DFT results

orthorhombic Rb₃NbSe₂Te₂ (Fmm2) | PBEsol+D3(BJ) | theoretical band gap: 1.33 eV
monoclinic Sr₂AgAl₃ (Cm) | r2SCAN | absorption of a small sphere in water (400 to 700 nm): 17 μm²/μm³ | absorption of a small sphere in water (700 to 1350 nm): 5.5 μm²/μm³
brannerite-type MgV₂O₆, Mgᵢ defect | r²SCAN with HSE06 band edges (remark: further charges may be stable) | transition level above valence band (+2/+1): 2.81 eV | transition level below conduction band (+2/+1): 1.35 eV
TaB(111) on top of IrAs₃(110) | r²SCAN+rVV10 (remark: this method failed a lab check: work of separation) | work of separation: 3.14 J/m²
Ru(101̄1) on top of AsS₂(100) | r²SCAN+rVV10 (remark: this method failed a lab check: work of separation) | work of separation: 3.42 J/m²
tetragonal Ba₂Sr₂InGa₃Al₄ (I4mm) | PBEsol+D3 | formation energy: -0.41 eV per atom
tetragonal ZrSiSe (P4/nmm), p-type conduction | r²SCAN with spin–orbit coupling (remark: The undoped crystal's own electrons and holes change the coefficient by 10 μV/K or more up to 10²⁰ per cm³ at 300 K, up to 10²⁰ at 600 K and up to 10²¹ at 900 K, and the second set's often at heavier doping and lower temperature too. Those values hang on the overlap, and on giving electrons and holes the same relaxation time. r2SCAN can close a real gap. HSE06 gives these bands no gap) | Seebeck coefficient at 300 K (doping 1e+20 per cm³): 34 μV/K | Seebeck coefficient at 300 K (doping 1e+21 per cm³): 35 μV/K
tetragonal CuAlSe₂(100) surface (P4₂/m), top layer half a layer of Cu, then Se | r²SCAN+rVV10 | outer atoms move out from slab middle (Cu): -1.42 Å
tetragonal AgZn₂InS₄ (I4̄2m), bands: hse06, direction: fastest, kelvin: 300, field: 100, length: 50, mass: 0.18, screening: 0.062 | ensemble Monte Carlo (on r²SCAN's valleys corrected by HSE06, with an input set by hand) (remark: with an input chosen by hand) | maximum drift velocity of electrons: 1.80 10⁷ cm/s | field at which electrons reach 90% of their maximum velocity: 53 kV/cm | field at the electrons' peak velocity: 71 kV/cm | fall of the electrons' velocity between the field of its maximum and twice that field: 33 % | drift velocity of electrons at 100 kV/cm: 1.58 10⁷ cm/s | mean energy of electrons at 100 kV/cm: 0.693 eV
Ta2Si3C5 (Cm) | HSE06 | theoretical band gap: 0.00 eV
tetragonal Cs₂PdSi₅S₁₂ (I4/mcm) | r2SCAN | bulk modulus: 12 GPa
sarcopside Fe₃(PO₄)₂ (P2₁/c) | r²SCAN+U and HSE06 | static dielectric constant: 7.2
hexagonal CsAlF₄(101̄0) surface (P6̄2m) | r²SCAN+rVV10 | surface energy: 0.46 J/m²
BaAg2In2 (I4/mmm) | r2SCAN | resistivity times mean free path along worst axis: 26.9 ×10⁻¹⁶ Ω m²
trigonal MnPt₂O₆ (P3̄1m) | r²SCAN and HSE06 | strongest infrared line: 581 cm-1 | strongest infrared line's intensity: 4724 km/mol | total infrared intensity: 9468 km/mol | highest polar longitudinal frequency: 685 cm-1
cubic AlTaO₄ (F4̄3m) | LDA | mean electronic relative permittivity: 2.239 | long-wavelength refractive index (mean over directions): 1.496 | birefringence (extraordinary less ordinary index): 0.000
monoclinic NaH₂AsO₄·H₂O (P2₁/m), electron carriers | HSE06 with spin–orbit coupling | highest power factor over relaxation time (300 K): 3.0 ×10¹⁰ W/(m K² s) | highest power factor over relaxation time (600 K): 8.4 ×10¹⁰ W/(m K² s) | highest power factor over relaxation time (900 K): 15 ×10¹⁰ W/(m K² s)
triclinic V₄O₅F₇ (P1) | r²SCAN+U | hole mass (at 2° from [1−10]): 7.0 m_e | hole mass (along [110]): 12 m_e
cubic Co₇Sn (Fm3̄m) | r2SCAN | density: 9.126 g/cm³ | mean distance to the nearest neighbour: 2.576 Å | lattice constant a: 7.285 Å | mean distance from the Co site to its 12 nearest neighbours: 2.576 Å
tetragonal Cu₄Au₄In (I4/m) | r2SCAN | plasma frequency: 6.69 eV | rms Fermi velocity: 10.8 ×10⁵ m/s | resistivity times mean free path: 12.5 ×10⁻¹⁶ Ω m² | lowest plasma frequency: 5.84 eV | highest plasma frequency: 8.13 eV | resistivity times mean free path along best axis: 8.63 ×10⁻¹⁶ Ω m²
tetragonal Ba₂CuTeO₆ (I4/mmm), at 600 K | r2SCAN | lattice thermal conductivity within one 100 nm grain (a): 2.1 W/(m K) | lattice thermal conductivity within one 100 nm grain (b): 2.1 W/(m K) | lattice thermal conductivity within one 100 nm grain (c): 1.1 W/(m K)
monoclinic C₁₀H₁₂Cl₂CuO₆ (C2/c) | r²SCAN+rVV10 | electron effective mass: 3.40 electron masses
monoclinic V₃OF₅ (C2/m) | r²SCAN+U | bulk over shear modulus: 2.99 | longitudinal sound speed: 6.69 km/s | transverse sound speed: 3.22 km/s | mean sound speed: 3.62 km/s | Debye temperature: 472 K | minimum lattice thermal conductivity: 1.4 W/(m K)
La5Au4In (P4/mmm) | r2SCAN | width of hyperbolic range: 0.00 eV | mean interband ε2 from 800 to 2500 nm: 33